Calculated properties

C10H10Cd2N4O10 in P2_1/c by r²SCAN with spin–orbit coupling => energy separation of the spin-split valence bands 0.00 meV, k-linear spin-splitting coefficient of the valence band 0.00 eV Å, conduction-band spin splitting 0.00 meV, conduction-band spin-splitting coefficient α 0.00 eV Å
Cs2Ti2O5 in C2/m by r²SCAN with spin–orbit coupling => energy separation of the spin-split valence bands 0.00 meV, k-linear spin-splitting coefficient of the valence band 0.00 eV Å, conduction-band spin splitting 0.00 meV, conduction-band spin-splitting coefficient α 0.00 eV Å
K2Ba2US6 in C2/m by r²SCAN with spin–orbit coupling => energy separation of the spin-split valence bands 0.00 meV, k-linear spin-splitting coefficient of the valence band 0.00 eV Å, conduction-band spin splitting 0.00 meV, conduction-band spin-splitting coefficient α 0.00 eV Å
C7H8ClN3O4 in Cc by r²SCAN with spin–orbit coupling => energy separation of the spin-split valence bands 0.00 meV, conduction-band spin splitting 0.00 meV
RbLaSe4 in P4/nbm by r²SCAN with spin–orbit coupling => energy separation of the spin-split valence bands 0.00 meV, k-linear spin-splitting coefficient of the valence band 0.00 eV Å, conduction-band spin splitting 0.00 meV, conduction-band spin-splitting coefficient α 0.00 eV Å
C10H9Br4N3Pt in P2_1/m by r²SCAN with spin–orbit coupling => energy separation of the spin-split valence bands 0.00 meV, k-linear spin-splitting coefficient of the valence band 0.00 eV Å, conduction-band spin splitting 0.00 meV, conduction-band spin-splitting coefficient α 0.00 eV Å
SrAgPoF in P4/nmm by r²SCAN with spin–orbit coupling => energy separation of the spin-split valence bands 0.00 meV, k-linear spin-splitting coefficient of the valence band 0.00 eV Å, conduction-band spin splitting 0.00 meV, conduction-band spin-splitting coefficient α 0.00 eV Å
CaSn2GeTe4 in P2/m by r²SCAN with spin–orbit coupling => energy separation of the spin-split valence bands 0.00 meV, k-linear spin-splitting coefficient of the valence band 0.00 eV Å, spin-orbit split-off energy of the conduction band 0.31 eV, conduction-band spin splitting 0.00 meV, conduction-band spin-splitting coefficient α 0.00 eV Å
Ba2AuScO6 in R-3m by r²SCAN with spin–orbit coupling => energy separation of the spin-split valence bands 0.00 meV, k-linear spin-splitting coefficient of the valence band 0.00 eV Å, conduction-band spin splitting 0.00 meV, conduction-band spin-splitting coefficient α 0.00 eV Å
La3Si2O8Cl in C2/c by r²SCAN with spin–orbit coupling => energy separation of the spin-split valence bands 0.00 meV, k-linear spin-splitting coefficient of the valence band 0.00 eV Å, conduction-band spin splitting 0.00 meV, conduction-band spin-splitting coefficient α 0.00 eV Å
C11H8IN3O2 in P-1 by r²SCAN with spin–orbit coupling => energy separation of the spin-split valence bands 0.00 meV, k-linear spin-splitting coefficient of the valence band 0.00 eV Å, conduction-band spin splitting 0.00 meV, conduction-band spin-splitting coefficient α 0.00 eV Å
SrSbO2Br in Cmcm by r²SCAN with spin–orbit coupling => energy separation of the spin-split valence bands 0.00 meV, k-linear spin-splitting coefficient of the valence band 0.00 eV Å, conduction-band spin splitting 0.00 meV, conduction-band spin-splitting coefficient α 0.00 eV Å